zircon-type HfSiO4, hafnium–oxygen divacancy (v_Hf–v_O); HSE06 (remark: v_Hf–v_O(-4) may not be converged; shallow levels aren't counted); q_min (most negative stable charge): -4 e
InGaZnO4 (P2/m), nitrogen-zinc pair (N_O–Zn_Ga), an ordered alloy; HSE06 (remark: shallow levels aren't counted); q_min (most negative stable charge): -2 e